Crystal  Symmetry  System  Theory  Average isomer shift relative to InSb [mm/s]
La₂Ir₃AuSb₄  No. 115  Sb-121 Mossbauer data  r²SCAN  1.99
jamesonite (Pb₄FeSb₆S₁₄)  -  Sb-121 Mossbauer data  r²SCAN  -5.29
Fe₃RhSb₈  No. 10  Sb-121 Mossbauer data  r²SCAN  -0.45
ScNiSb₂  No. 129  Sb-121 Mossbauer data  r²SCAN  -0.10